Co2HAsO6 (P1) by r2SCAN+U → unit cell volume 92.80 Å³, number of atoms in the cell 10, volume per atom 9.280 Å³
cubic intermetallic ScHf3Co2 (Fd-3m, #227) by r2SCAN → unit-cell volume (96 atoms) 1713 Å³
SnSi6C (Pm) by WC → volume of the unit cell (8 atoms) 147.1 Å³
orthorhombic intermetallic TiIr (Amm2, #38) by r2SCAN → unit cell volume (12 atoms) 179.3 Å³, volume per atom 14.94 Å³
tetragonal Mg2TiMnO6 (magnesium titanium manganese oxide) (P4/mmm, #123) by PET-OMat-S (machine-learned potential) (remark: not the ground state) → unit cell volume (10 atoms) 108.7 Å³, volume per atom 10.87 Å³
hexagonal intermetallic PdAgSn2Al2 (P-6m2, #187) by PET-OMat-S (machine-learned potential) → conventional cell volume 125.9 Å³, number of formula units Z 1
K3MnZr2Te6 (C2/m) by r2SCAN+rVV10 → unit-cell volume (Z = 2) 760.3 Å³, volume per atom 31.68 Å³
YPt2Sn (P63/mmc) by r2SCAN → unit cell volume 161.4 Å³, number of formula units Z 2
Zr3C2 (R3m) by SCAN → unit cell volume (hexagonal axes) 236.3 Å³, number of atoms in the cell 15
SrAu2B2 (Fddd) by PET-OMat-S (machine-learned potential) (remark: doubtful: it relaxed to a cell whose proportions differ from the given one's by over 8%) → cell volume V 692.3 Å³, number of formula units Z 8, volume per atom 17.31 Å³
monoclinic intermetallic Cu2Al3 (C2/m, #12) by PBEsol → unit cell volume (10 atoms) 138.2 Å³, volume per atom 13.82 Å³
HfZrCN (P4/mmm) by PET-OMat-S (machine-learned potential) → unit-cell volume (4 atoms) 49.37 Å³, volume per atom 12.34 Å³
tetragonal InGaN2 (indium gallium nitride) (P-4m2, #115) by PBE → unit cell volume 55.25 Å³, number of formula units Z 1
monoclinic ordered WS0.5Se1.5 (C2/m, #12) by rev-vdW-DF2 → volume of the unit cell (24 atoms) 480.0 Å³
hexagonal Ta4C2PO2 (P63/mmc, #194) by r2SCAN+rVV10 → cell volume V (18 atoms) 224.6 Å³
tetragonal CuTlTe2 (copper thallium telluride) (I-42d, #122) by HSE06 → cell volume (Z = 4) 503.6 Å³